Computed values

intermetallic Ti₂TaNbMo₁₂ [No. 139] by DFT-r2SCAN -> volume of the conventional unit cell 508.6 Å³, number of formula units Z 2, volume per atom 15.89 Å³
Mg14NiCoO16 [P4/mmm] by r2SCAN+U -> unit cell volume 297.6 Å³, number of formula units Z 1, volume per atom 9.300 Å³
CaZn₂N₂ (calcium zinc nitride) [No. 164] by DFT-r2SCAN -> volume of the conventional unit cell (Z = 1) 61.25 Å³, volume per atom 12.25 Å³
CsNa2Ba2H5Cl2 [I4/mmm] by DFT-r2SCAN -> volume of the unit cell (Z = 2) 507.1 Å³, volume per atom 21.13 Å³
Ti3Mo3PtAl [R3] by PET-MAD-S 1.6 (machine-learned potential) -> unit cell volume (hexagonal axes) 372.0 Å³, number of formula units Z 3
MnP-type ZrTe [Pnma] by DFT-r2SCAN -> volume of the unit cell (8 atoms) 198.3 Å³, volume per atom 24.78 Å³
intermetallic NiCuIn₂ [No. 187] by DFT-HSE06 -> unit cell volume (4 atoms) 68.79 Å³
GaAl2Sb3 [P3m1] by PET-OMat-S (machine-learned potential) -> volume of the conventional unit cell 181.0 Å³, number of atoms in the cell 6